A (001)-oriented surface of LiNb$_{13}$O$_{33}$ (lithium niobium oxide) in C2/m, No. 12 (terminated by half a layer of LiO$_{2}$, with Nb beneath, from the bulk band edges) was studied in DFT-r2SCAN, where its CBM depth below vacuum equals 2.7 eV.